Within r2SCAN meta-GGA, tetragonal Ca2MgO2Br2 (I4/mmm) is found to have a volume of the unit cell (14 atoms) of 268.1 Å³.
cubic Li17Zn15N16 (I-43m) was studied in r2SCAN meta-GGA, where its cell volume equals 915.8 Å³ and its number of formula units Z equals 2.
Within r2SCAN meta-GGA, orthorhombic W2Ru3PtNi2 (Fmmm) is found to have a unit-cell volume (Z = 4) of 432.3 Å³.
Within DFT (PBE), monoclinic Ta2N2PI (Pc) is found to have a cell volume of 249.4 Å³ and a number of formula units Z of 2.
Within SevenNet-0 (machine-learned potential), monoclinic Mo3RuCN3 (Pm) is found to have a unit cell volume of 83.12 Å³ and a number of formula units Z of 1.
monoclinic RuPt2 (C2/m) was studied in BEEF-vdW, where its unit cell volume equals 91.33 Å³ and its number of atoms in the cell equals 6.
Within DFT-LDA, LaYGa2O6 (R32) is found to have a conventional cell volume (hexagonal axes, Z = 3) of 334.1 Å³.
Within DFT (PBEsol), double perovskite Cs2NaScBr6 (Fm-3m) is found to have a conventional cell volume (40 atoms) of 1326 Å³.
Within DFT (PBEsol), tetragonal LiAsSe2 (P4/mmm) is found to have a unit cell volume (4 atoms) of 76.79 Å³.
orthorhombic K2TaNbO6 (Pmm2) was studied in DFT (PBEsol), where its volume of the unit cell equals 127.3 Å³ and its number of formula units Z equals 1.
Within r2SCAN meta-GGA, Mg2Sn3 (Imma) is found to have a unit cell volume (20 atoms) of 509.2 Å³.
Within PBE+U, tetragonal Sr4MoMn3O12 (P4/mmm) is found to have a unit cell volume (Z = 1) of 246.4 Å³.
LuAuSn (F-43m) was studied in r2SCAN meta-GGA, where its unit cell volume equals 287.9 Å³ and its number of formula units Z equals 4.
tetragonal Au3In (I4/mmm) was studied in r2SCAN meta-GGA, where its volume of the conventional unit cell (8 atoms) equals 147.0 Å³.
monoclinic Cs2MnF3 (C2/m) was studied in r²SCAN+U, where its cell volume V equals 715.2 Å³ and its number of atoms in the cell equals 24.
ZrSnO4 (I-4m2) was studied in DFT (PBEsol) (remark: doubtful), where its unit cell volume equals 169.3 Å³ and its number of atoms in the cell equals 12.
orthorhombic Tb(SeO3)I (Pnma) was studied in r²SCAN+rVV10, where its unit-cell volume (24 atoms) equals 491.0 Å³.
tetragonal Pb16Ti15WO48 (I4mm) was studied in r2SCAN meta-GGA, where its cell volume V (160 atoms) equals 2083 Å³.
Zr6PtGa (Pm-3) was studied in r2SCAN meta-GGA, where its unit cell volume (8 atoms) equals 163.0 Å³.
Within PET-MAD-S 1.6 (machine-learned potential), Mg2PCl (P-6m2) is found to have a cell volume of 91.37 Å³ and a number of atoms in the cell of 4.
LiCu (Fd-3m) was studied in r2SCAN meta-GGA, where its conventional cell volume equals 200.6 Å³ and its number of atoms in the cell equals 16.
triclinic NiV2O6 (nickel metavanadate) (P-1) was studied in PET-OMat-S (machine-learned potential), where its cell volume V (Z = 3) equals 308.8 Å³.
Within rev-vdW-DF2, filled skutterudite LaFe4Sb12 is found to have a unit cell volume of 765.3 Å³ and a number of atoms in the cell of 34.
tetragonal LiZn2Tl (I4/mmm) was studied in DFT (PBE), where its unit cell volume (Z = 2) equals 148.5 Å³ and its volume per atom equals 18.57 Å³.